{"compound": "antiperovskite Ca₃SbN", "method": "r2SCAN+rVV10", "unit-cell volume (5 atoms) [Å³]": 112.6}
{"compound": "Ti2Mo2Tc", "space_group": "R-3m", "method": "r²SCAN", "unit cell volume (hexagonal axes) [Å³]": 230.5, "number of atoms in the cell": 15, "volume per atom [Å³]": 15.37}
{"compound": "Mg2GeSiP4", "space_group": "I-4", "method": "GGA-PBEsol", "unit cell volume (16 atoms) [Å³]": 341.0}
{"compound": "Ba₂OBr₂", "space_group": "Ibam", "method": "MACE-MPA-0 (machine-learned potential)", "unit-cell volume [Å³]": 667.5, "number of formula units Z": 4, "volume per atom [Å³]": 33.37}
{"compound": "alpha-alumina", "method": "SevenNet-0 (machine-learned potential)", "cell volume (hexagonal axes, Z = 6) [Å³]": 262.7, "volume per atom [Å³]": 8.756}
{"compound": "Pb₃Mg₂S₃Se₂", "space_group": "R3̄m", "method": "GGA-PBEsol", "unit cell volume (hexagonal axes) [Å³]": 704.1, "number of atoms in the cell": 30}
{"compound": "Rb₂H₂SSe", "space_group": "Pm", "method": "GGA-PBEsol", "unit cell volume (Z = 1) [Å³]": 161.3, "volume per atom [Å³]": 26.88}
{"compound": "lithium metasilicate", "space_group": "Cmc2₁", "method": "GGA-PBEsol", "volume of the unit cell (24 atoms) [Å³]": 235.9}
{"compound": "Bi₃Sr", "space_group": "Pm3̄m", "method": "r²SCAN", "conventional cell volume (Z = 1) [Å³]": 129.0}
{"compound": "silver nitrite", "space_group": "Imm2", "method": "rVV10", "volume of the conventional unit cell (8 atoms) [Å³]": 109.1, "volume per atom [Å³]": 13.64}
{"compound": "Ge3TiO8", "space_group": "C2/m", "method": "GGA-PBE", "volume of the conventional unit cell (Z = 2) [Å³]": 240.1}
{"compound": "LiCdSeCl", "space_group": "R3m", "method": "PET-OMAD-S (machine-learned potential)", "volume of the conventional unit cell (hexagonal axes) [Å³]": 304.6, "number of formula units Z": 3}
{"compound": "BaGeF", "space_group": "R-3m", "method": "r²SCAN", "unit cell volume (hexagonal axes, 18 atoms) [Å³]": 431.7}
{"compound": "CH₃F₂NOS", "space_group": "P1̄", "method": "PET-OMAD-S+D3(BJ) (machine-learned potential)", "cell volume V [Å³]": 204.0, "number of formula units Z": 2}
{"compound": "VTiO₄", "space_group": "Cmmm", "method": "MACE-MPA-0 (machine-learned potential)", "volume of the conventional unit cell (12 atoms) [Å³]": 127.0}
{"compound": "Zn₄CdTe₅", "space_group": "R3m", "method": "GGA-PBEsol", "cell volume (hexagonal axes) [Å³]": 874.5, "number of formula units Z": 3}